Computed values

formula; symmetry; functional; result
AlCo2Sc3; P4/mmm, no. 123; DFT-r2SCAN; "mean Bader charge (Sc) 1.41 e; mean Bader charge (Co) -1.54 e; mean Bader charge (Al) -1.14 e"
IrRhMgGe; F-43m, no. 216; DFT-r2SCAN; "mean Bader charge (Mg) 1.63 e; mean Bader charge (Rh) -0.74 e; mean Bader charge (Ir) -1.32 e; mean Bader charge (Ge) 0.43 e"
Al3Ir2Hf; Pmc21, no. 26; DFT-r2SCAN; "mean Bader charge (Hf) 1.64 e; mean Bader charge (Ir) -3.59 e; mean Bader charge (Al) 1.85 e"
Zn2AgPt9; P4/mmm, no. 123; DFT-r2SCAN; "mean Bader charge (Pt) -0.22 e; mean Bader charge (Ag) 0.35 e; mean Bader charge (Zn) 0.83 e"
AgNi2Sc6; Immm, no. 71; DFT-r2SCAN; "mean Bader charge (Sc) 1.14 e; mean Bader charge (Ni) -2.19 e; mean Bader charge (Ag) -2.47 e"
Ga3Zr5; P63/mcm, no. 193; DFT-r2SCAN; "mean Bader charge (Zr) 1.09 e; mean Bader charge (Ga) -1.82 e"
HfZr2Ge2; P4/mbm; DFT-r2SCAN; "mean Bader charge (Hf) 0.83 e; mean Bader charge (Zr) 1.24 e; mean Bader charge (Ge) -1.66 e"
Ir2TiCaSi; I-4m2, no. 119; DFT-r2SCAN; "mean Bader charge (Ca) 1.41 e; mean Bader charge (Ti) 1.47 e; mean Bader charge (Ir) -1.78 e; mean Bader charge (Si) 0.70 e"